Computed values

| crystal | space group | system | method | vacuum work function [eV] |
|---|---|---|---|---|
| SrMnCuGe2 | I-4m2 | (103) surface, ending in Cu over Ge | DFT (r2SCAN) | 3.8 |